Computed values

Eliashberg theory (on r2SCAN's linear response, with PBEsol's spin-orbit correction) run on TiW3 [Fm-3m] finished: r2SCAN λ⟨ω²⟩ with spin-orbit correction where applied = 180 meV², ω_log = 18.3 meV